Calculated properties

Task: estimate the r²SCAN+rVV10 result for Cs₃KPb₄O₆ (R3, No. 146).
Answer: cell volume V (hexagonal axes) 1051 Å³, number of formula units Z 3 and volume per atom 25.02 Å³

Q: What does r²SCAN give for ordered Si₀.₅Ge₀.₅O₂ (Pnc2, No. 30)?
A: The cell volume V is 100.8 Å³ and the number of atoms in the cell is 12.

Task: estimate the r²SCAN+rVV10 result for RuO4 (C2/c).
Answer: cell volume V 287.4 Å³, number of formula units Z 4 and volume per atom 14.37 Å³

Task: estimate the r²SCAN+D3(BJ)-ATM result for C₁₀H₆S₂ (P1̄, No. 2).
Answer: cell volume V (36 atoms) 405.0 Å³

Task: estimate the rev-vdW-DF2 result for CaSbS₂F (P4/nmm, No. 129).
Answer: cell volume V 203.2 Å³ and number of formula units Z 2

Task: estimate the PBE result for ordered Ta₀.₅Nb₀.₅N (P6̄m2, No. 187).
Answer: cell volume V 87.51 Å³ and number of atoms in the cell 8

Task: estimate the r²SCAN result for RbCo₂O₆ (Fd3̄m, No. 227).
Answer: cell volume V (72 atoms) 863.3 Å³

Q: What does r²SCAN give for Ca2IrGe2 (C2/m)?
A: The cell volume V is 428.6 Å³, the number of atoms in the cell is 20 and the volume per atom is 21.43 Å³.

Q: What does PBE give for fluorite-type CoSi₂ (Fm3̄m, No. 225)?
A: The cell volume V is 155.0 Å³ and the number of formula units Z is 4.

Task: estimate the rSCAN result for BaIn₂O₄ (P2₁/m, No. 11).
Answer: cell volume V (14 atoms) 220.0 Å³ and volume per atom 15.72 Å³

Task: estimate the PET-OMAD-S+D3(BJ) (machine-learned potential) result for AgInCl₄ (C2/m, No. 12).
Answer: cell volume V 279.9 Å³ and number of atoms in the cell 12

Q: What does r²SCAN+U give for CuInF₆ (R3̄, No. 148)?
A: The cell volume V (hexagonal axes) is 298.3 Å³ and the number of formula units Z is 3.